When RbPbI3 [R-3c] is calculated with r2SCAN, the cell volume (hexagonal axes, 30 atoms) is 1442 Å³.
We ran MACE-MPA-0 (machine-learned potential) on Al2Ni [P-3m1, #164] and found that its cell volume is 41.48 Å³ and its number of formula units Z is 1.
We ran MACE-MPA-0 (machine-learned potential) on SnAlCuTe4 [I-4, #82] and found that its cell volume (14 atoms) is 450.9 Å³.
When NbTiZrN3 [C2, #5] is calculated with PET-OMAD-S (machine-learned potential), the cell volume is 126.8 Å³ and the number of atoms in the cell is 12.